Calculated properties

crystal, space group, functional, plasma frequency [eV], rms Fermi velocity [×10⁵ m/s], resistivity times mean free path [×10⁻¹⁶ Ω m²], lowest plasma frequency [eV], highest plasma frequency [eV], resistivity times mean free path along best axis [×10⁻¹⁶ Ω m²]
Pt5Pd5Mg2, C2/m, r²SCAN, 4.33, 3.38, 10.4, 2.76, 4.93, 8.30